Simulation summary

With r²SCAN+rVV10, we obtain for MnRhTe (F-43m, no. 216) a net spin moment of 1.36 μ_B/atom.
With r²SCAN+rVV10, we obtain for Cs2BiBr6 (Fm-3m, no. 225) a net spin moment of 0.00 μ_B/atom.
With r²SCAN+rVV10, we obtain for Cs4Cu2Fe4O9 (P-1, no. 2) a net spin moment of 0.00 μ_B/atom.
Calculations on K4CdAs2 (R-3m, no. 166) with r²SCAN+rVV10 yield a net spin moment of 0.00 μ_B/atom.
With PBE, we obtain for AgInTe2 (Pmc2_1, no. 26) a net spin moment of 0.00 μ_B/atom.
Calculations on K2Mn7S8 (C2) with r2SCAN yield a net spin moment of 0.29 μ_B/atom.
With r²SCAN+rVV10, we obtain for rock-salt SrSe a net spin moment of 0.00 μ_B/atom.
With r2SCAN, we obtain for L12 Pd3Sn a net spin moment of 0.00 μ_B/atom.
Calculations on LiY2CBi (P4/mmm, no. 123) with r2SCAN yield a net spin moment of 0.00 μ_B/atom.
Calculations on La3Sb (Pm-3n, no. 223) with r2SCAN yield a net spin moment of 0.00 μ_B/atom.
Calculations on Cs2CuCrF6 (Fm-3m) with r²SCAN+U yield a net spin moment of 0.00 μ_B/atom.
With r2SCAN, we obtain for BiRhS (P213) a net spin moment of 0.00 μ_B/atom.